GGA-PBEsol gives Sc5CoGa4 in P4/mmm (-2% biaxial strain in the (001) plane) a mean in-plane normal stress in the tension-positive convention of -1.372 GPa.
r2SCAN+D3(BJ)-ATM gives In4N2PSb in P3m1 (-3% biaxial strain in the (0001) plane, other dimensions held) a mean in-plane normal stress in the tension-positive convention of -5.703 GPa.
DFT-LDA gives Pd5PbAs in P4/mmm (-1.6% biaxial strain in the (001) plane) a mean in-plane normal stress in the tension-positive convention of -3.736 GPa.